Simulation summary

* Ba3TiV2O9 (P-3m1): r²SCAN (remark: another spin order may be lower) net moment per formula unit 2.00 μB
* Ba3Fe2SnO9 (P-3m1): HSE06 net moment per formula unit 8.00 μB
* CrPt$_{3}$Se$_{8}$ (C2/m, No. 12): optB88-vdW (remark: another spin order may be lower) net moment per formula unit 2.74 μB
* LuNiGa$_{5}$ (P4/mmm, No. 123): r²SCAN net moment per formula unit 0.00 μB
* GeSi (P$\bar{3}$m1, No. 164): HSE06 net moment per formula unit 0.00 μB
* Zr$_{4}$In$_{2}$N (I4$_{1}$/amd, No. 141): r²SCAN net moment per formula unit 0.00 μB
* RhCo$_{3}$ (P$\bar{6}$m2, No. 187): WC net moment per formula unit 5.52 μB
* CuSi$_{5}$(P$_{2}$O$_{7}$)$_{6}$ (P$\bar{1}$, No. 2): r²SCAN (remark: the magnetic order is undecided) net moment per formula unit 1.00 μB
* VInF$_{3}$ (Pm$\bar{3}$m, No. 221): TPSSh net moment per formula unit 0.00 μB
* Ta$_{2}$CrFe (P4/mmm, No. 123): BEEF-vdW net moment per formula unit 0.27 μB
* Ba$_{2}$WO$_{5}$ (P1, No. 1): HSE06 net moment per formula unit 0.00 μB
* AuMnSb (I-4m2): PBE net moment per formula unit 0.00 μB
* Ni$_{2}$Mo$_{3}$O$_{8}$ (P6$_{3}$mc, No. 186): PBE+D3 (remark: D3 may have made this false; in its own antiferromagnetic order) net moment per formula unit 0.00 μB
* InCrS$_{3}$ (R$\bar{3}$, No. 148): r²SCAN (remark: the magnetic order is undecided) net moment per formula unit 3.0 μB
* AsTeI (P2$_{1}$/m, No. 11): r²SCAN+D4 net moment per formula unit 0.00 μB
* Ba$_{2}$TcO$_{4}$ (I4/mmm, No. 139): HSE06 net moment per formula unit 0.00 μB